Simulation summary

Calculations on Sc2PdGa in Pmma with r2SCAN yield an E above hull of 1 meV per atom, an E_coh of 4.54 eV per atom, a N(EF) of 0.51 per eV per atom, a γ_band of 4.80 mJ/(mol K²) and a mass per unit volume of 6.03 g/cm^3. With PBEsol, we obtain for Mg2SnGeO6 in R3 a mean electronic dielectric constant ε∞ of 3.767, an αV/3 (300 K) of 7.734 10⁻⁶/K, a mean Gruneisen parameter ⟨γ⟩ (300 K) of 1.267, a Cp(300 K) of 186.1 J/(mol K), an entropy (298.15 K) of 155.4 J/(mol K) and an isotropically averaged refractive index n(λ → ∞) of 1.941. Calculations on ScPdGa in P-62m with PBEsol+DMFT yield an electronic specific-heat coefficient γ of 5.523 mJ/(mol K²). Calculations on La2MnIr3Sb4 in P-4m2 with r2SCAN yield an E above hull of 97 meV per atom, an E_coh of 5.02 eV per atom, a N(EF) of 0.42 per eV per atom, a γ_band of 9.9 mJ/(mol K²), a mass per unit volume of 10.4 g/cm^3 and a formation energy with SOC of -0.742 eV per atom. With PBEsol+DMFT, we obtain for NbFeCoSi in F-43m an electronic specific-heat coefficient γ of 34.732 mJ/(mol K²). Calculations on Ti4CuAl3 in Pmma with r2SCAN yield an E above hull of 42 meV per atom, an E_coh of 4.52 eV per atom, a N(EF) of 0.52 per eV per atom, a γ_band of 9.76 mJ/(mol K²) and a mass per unit volume of 4.44 g/cm^3. With r2SCAN, we obtain for LaYRhAg in F-43m an E above hull of 96 meV per atom, an E_coh of 4.58 eV per atom, a N(EF) of 0.68 per eV per atom, a γ_band of 6.44 mJ/(mol K²) and a mass per unit volume of 7.75 g/cm^3. Calculations on BaRh2Cu in R-3m with r2SCAN yield an E above hull of 13 meV per atom, an E_coh of 4.34 eV per atom, a N(EF) of 0.90 per eV per atom, a γ_band of 8.52 mJ/(mol K²) and a mass per unit volume of 7.44 g/cm^3. Calculations on LuBi2O4Cl in P4/mmm with r2SCAN yield a heat capacity at constant volume (50 K) of 48.0 J/(mol K), a heat capacity at constant volume (100 K) of 94.4 J/(mol K), a heat capacity at constant volume (200 K) of 145.6 J/(mol K), a heat capacity at constant volume (298 K) of 169.6 J/(mol K), a heat capacity at constant volume (600 K) of 191.2 J/(mol K) and a heat capacity at constant volume (1000 K) of 196.0 J/(mol K). Calculations on CaB2C14 in Fmm2 with r2SCAN, harmonic, at constant volume yield a harmonic phonon specific heat Cph at 298 K using the r2SCAN functional of 165 J/(mol K). Calculations on Ca4Sc3N5 in R-3m with r2SCAN+rVV10, harmonic, at constant volume yield a harmonic phonon specific heat Cph at 298 K using the r2SCAN functional of 244 J/(mol K). With PBEsol+DMFT, we obtain for a (100)-oriented CaRhCoP2 surface in I-4m2 (3.9 Å slab) an electronic specific-heat coefficient γ of 11.720 mJ/(mol K²). Calculations on Ca2AuGa3 in Fmmm with r2SCAN yield an E above hull of 26 meV per atom, an E_coh of 3.35 eV per atom, a N(EF) of 0.41 per eV per atom, a γ_band of 5.82 mJ/(mol K²), a mass per unit volume of 6.23 g/cm^3 and a formation energy with SOC of -0.672 eV per atom. With r2SCAN, we obtain for Fe2CoAl2B2 in Cmmm an E above hull of 6 meV per atom, an E_coh of 5.18 eV per atom, a N(EF) of 0.27 per eV per atom, a γ_band of 4.48 mJ/(mol K²) and a mass per unit volume of 5.94 g/cm^3. With PBEsol+DMFT, we obtain for HfZrTiNi4As3P in Pm (under biaxial strain of +1% in the (001) plane) an electronic specific-heat coefficient γ of 5.13 mJ/(mol K²). Calculations on Eu3Bi2S4F4 in I4/mmm with r2SCAN+rVV10 yield an E above hull of 16 meV per atom, an E_coh of 4.70 eV per atom, a N(EF) of 1.09 per eV per atom, a γ_band of 33.4 mJ/(mol K²), a mass per unit volume of 6.83 g/cm^3 and a formation energy with SOC of -2.519 eV per atom.